Simulation summary

Ga<sub>2</sub>IrNi<sub>9</sub> (P4/mmm) by r²SCAN -> NN Ni–Ga separation 2.49 Å, minimum Ni–Ni interatomic distance 2.51 Å, NN Ni–Ir separation 2.52 Å
MnCo2Zn (P4/mmm) by r²SCAN -> modulus of the cobalt nuclear quadrupole coupling e²Qq/h 25.9 MHz, highest nuclear quadrupole resonance frequency of cobalt 5.55 MHz, electric field gradient (EFG) V<sub>zz</sub> at zinc nuclei -1.56 ×10²¹ V/m², zinc electric field gradient (EFG) asymmetry parameter 0.00, modulus of the zinc nuclear quadrupole coupling e²Qq/h 4.60 MHz, highest nuclear quadrupole resonance frequency of zinc 1.38 MHz
ScZr3N4 (Pm-3m) by r²SCAN -> critical temperature for superconductivity with Coulomb parameter μ* = 0.10 8.3 K, critical temperature for superconductivity with Coulomb parameter μ* = 0.16 3.5 K
KScTeSe (R3m) by r2SCAN+rVV10 -> rms thermal displacement of Se atoms parallel to c at 298 K 0.099 Å, rms thermal displacement of Se atoms normal to the c axis at 298 K 0.096 Å
HfO<sub>4</sub>Sr<sub>2</sub> (P4<sub>2</sub>/ncm) by r2SCAN shifted to the HSE06 gap -> zero-frequency electronic refractive index 1.89, high-frequency relative permittivity 3.58, refractive index at 589 nm 1.92, long-wavelength refractive-index anisotropy 0.022, birefringence Δn at 589 nm 0.023, Abbe number V<sub>d</sub> 43
KO<sub>12</sub>P<sub>4</sub>Rh (C2/m) by r²SCAN -> NN P–O separation 1.47 Å, NN Rh–O separation 2.01 Å, NN K–O separation 2.73 Å
famatinite (Cu<sub>3</sub>S<sub>4</sub>Sb) by HSE06 + SOC -> m<sub>e</sub>* (lightest direction) 0.29 m_0, maximum electron effective mass m*<sub>e</sub>,max over all directions 0.39 m_0, electron effective mass m<sub>n</sub>* (density of states) 0.38 m_0, CB effective density of states at 300 K 5.9e+18 cm^-3, valence-band hole effective mass 0.64 m_0, effective mass of holes m<sub>h</sub> along the lowest-mass direction 0.62 m_0
Pd<sub>4</sub>Si<sub>3</sub>Sn (Pm) by HSE06 -> computed energy band gap 0.00 eV